Calculated properties

potassium barium indium bromide (KBaInBr4) in I212121
functional: r2SCAN+rVV10
cell volume V (Z = 4): 927.4 Å³

ytterbium (Yb) in Fm-3m
functional: LDA
unit cell volume: 118.8 Å³
number of atoms in the cell: 4

platinum vanadium silicide (PtVSi) in P63/mmc
functional: PBEsol
volume of the unit cell: 81.45 Å³
number of atoms in the cell: 6
volume per atom: 13.58 Å³

Mo in Pm-3n
functional: r2SCAN
volume of the unit cell: 127.0 Å³
number of atoms in the cell: 8

ZrTiS4 in P-3m1
functional: PBE+D3(BJ)
unit-cell volume: 119.5 Å³
number of atoms in the cell: 6

NbOBr3 in Ama2
functional: r2SCAN+rVV10
volume of the conventional unit cell: 558.8 Å³
number of atoms in the cell: 20

LiNbMoB6 in P63/mmc
functional: r2SCAN
cell volume V (Z = 2): 155.5 Å³

arsenic anhydride (As2O5) in P63/mmc
functional: PET-MAD-S 1.6+D3(BJ) (machine-learned potential)
unit cell volume (Z = 2): 234.9 Å³